compound; functional; result
hexagonal ScTe(10-10) grown on triclinic HfZrO4(110) [baddeleyite (110)]; r2SCAN+rVV10; "shortest distance across 2.03 Å; interface dipole 1.32 eV"
P-3m1 PtTe2(0001) on I222 Ag2BaSnS4(010); r2SCAN+rVV10; "shortest distance across 3.31 Å; interface dipole -0.188 eV"
tetragonal Sn(100) grown on cubic CeO2(111); r2SCAN+rVV10; "shortest distance across 2.15 Å; interface dipole -0.24 eV"
Cmcm Pd3S(001) on Pmc21 AlGaN2(100) [wurtzite (11-20)]; r2SCAN+rVV10; shortest distance across 2.14 Å
Pm-3n V3Sn(110) on F-43m BAs(110); r2SCAN+rVV10; "shortest distance across 2.08 Å; interface dipole -1.34 eV"
cubic CoSi2(111) grown on trigonal Mg4Ta2O9(0001); r2SCAN+rVV10; "shortest distance across 2.71 Å; interface dipole 0.77 eV"
fcc Ag(100) grown on hexagonal BeO(11-20), fit 2; r2SCAN+rVV10; "shortest distance across 2.78 Å; interface dipole 0.742 eV"
rhombohedral BiAlO3(11-20) grown on zinc-blende ZnTe(110); r2SCAN+rVV10; shortest distance across 1.95 Å
I-42d SiO2(110) on C2/c LaNbO4(110); r2SCAN+rVV10; shortest distance across 1.64 Å
bcc Ta(110) grown on α-Zn2SiO4(21-31); r2SCAN+rVV10; "shortest distance across 1.98 Å; interface dipole 1.01 eV"
cubic NbO(110) grown on cuprite Cu2O(110); r2SCAN+rVV10; shortest distance across 2.04 Å
Fm-3m SnTe(100) on P3221 SiO2(10-11), fit 2; r2SCAN+rVV10; shortest distance across 2.04 Å
cubic LaSe(100) grown on cubic CsPbBr3(100); r2SCAN+rVV10; shortest distance across 2.99 Å
orthorhombic ScGe(010) grown on cubic AlAs(110); r2SCAN+rVV10; "shortest distance across 2.66 Å; interface dipole -1.85 eV"
orthorhombic Co2Si(001) grown on rhombohedral InSe(0001); r2SCAN+rVV10; "shortest distance across 2.26 Å; interface dipole -0.484 eV"
β′-NbRu(101) grown on tetragonal AlInP2(100) [zincblende (110)]; r2SCAN+rVV10; "shortest distance across 2.38 Å; interface dipole -0.359 eV"